DFT results

ordered InP₀.₅As₀.₅ (space group Pca2₁), neutral P-site vacancy, 32-site supercell, all Δμ = 0 relative to the elemental phases
functional: DFT (LDA)
remark: doubtful: it includes the strain energy of another functional's geometry
ΔEf: 1.76 eV

PbCd5Te6 (space group R3)
functional: optPBE-vdW
conduction-band effective mass: 0.13 m_0